First-principles data

CuHg2GaSe4 (I-42m)
functional: r²SCAN+rVV10
elongation of the equilibrium crystal shape: 1
flatness of the Wulff construction: 1.1
proportion of the equilibrium particle surface occupied by the dominant facet type: 43 %
⟨γ⟩_Wulff: 0.404 J/m²
energy of formation of a 5 nm nanocrystal: -0.301 eV per atom
sphericity of the equilibrium crystal shape: 0.93

ScMnPd2 (P4/mmm)
functional: r²SCAN
volume per atom: 16 A^3/atom

wurtzite aluminium nitride (P6_3mc), substitutional gold impurity at the aluminum site
functional: r²SCAN with HSE06 band edges
(2−/−) double acceptor level above the valence band: 2.99 eV
(2−/−) double acceptor level below the conduction band: 2.61 eV

thallium(I) metaphosphate (P2_1/c), free carriers (electrons)
functional: r²SCAN + spin-orbit coupling
thermoelectric power at 600 K and a carrier density of 1e+18 cm⁻³: -579 μV/K
thermoelectric power at 600 K and a carrier density of 1e+19 cm⁻³: -382 μV/K
thermoelectric power at 600 K and a carrier density of 1e+20 cm⁻³: -189 μV/K
thermoelectric power at 600 K and a carrier density of 1e+21 cm⁻³: -45 μV/K